Computed values

1. Cu3O2F2 (P2_1/c), (010)-oriented surface, 9.0 Å thick film: DFT-PBEsol (remark: doubtful: the cell isn't fully relaxed) surface formation energy 0.68 J/m²
2. KYb(C2O4)2·4H2O (C2/c): r²SCAN+rVV10 potassium electric field gradient (V_zz) -1.44 ×10²¹ V/m², electric field gradient asymmetry η at the potassium nucleus 0.41, magnitude of e²qQ/h at the K site 2.10 MHz, highest pure quadrupole resonance frequency of potassium 1.08 MHz
3. Ga2AlSb3 (I-4m2), oxygen on the antimony site, 4f site at (0, 0.5, 0.58): r²SCAN+rVV10 with HSE06 band edges ZPL of the conduction-band-to-defect transition (initial charge state 0) 0.68 eV, Franck–Condon shift for electron capture at charge 0 0.32 eV, mean energy of the phonons coupled to electron capture by a center of charge 0 20 meV, classical energy barrier to non-radiative electron capture by the defect in charge state 0 0.10 eV, luminescence band maximum for radiative capture of an electron by the defect with charge 0 0.36 eV, emission bandwidth at room temperature for electron capture by a center of charge 0 0.31 eV
4. ZnO, phosphorus on the oxygen site: r²SCAN with HSE06 band edges unpaired electron number in the q = +3 state 0.00, unpaired electron number in the q = +1 state 0.00, unpaired electron number in the q = 0 state 1, unpaired electron number in the q = -1 state 0.00